| Formula | Space group | Method | Remark | Total magnetic moment [μB per formula unit] |
|---|---|---|---|---|
| orthorhombic Au4MnNi6Pd | Pmm2 | BEEF-vdW | another spin order may be lower | 6.45 |
| triclinic Cd11Li18S38Sn10 | P1 | r²SCAN | - | 0.00 |
| LaIBr2 | Pmmn | r2SCAN+rVV10 | - | 0.00 |
| trigonal BiMo2O8Rb | P-3m1 | r²SCAN | - | 0.00 |
| cubic AlHf2Tc | Fm-3m | r²SCAN | - | 0.00 |
| Ta2BSe2 | P-3m1 | r2SCAN+D4 | - | 0.00 |
| LaHf3N5 | Cmcm | GGA-PBE | - | 0.00 |
| orthorhombic Co2Ni | Pnma | r²SCAN | - | 4.37 |
| Mn3Sn | Fm-3m | r²SCAN | not the ground state | 10.98 |
| NaB3H8 | Pmmn | r2SCAN+rVV10 | - | 0.00 |
| Ti3NbAl2 | P-3m1 | r²SCAN | - | 0.00 |
| orthorhombic Co3Sn2 | Pnma | GGA-PBEsol | - | 0.00 |